- FePt in P4/nmm, (001) surface, slab: large: DFT-r2SCAN meta-GGA (r2SCAN) adsorption energy for *F 0.30 eV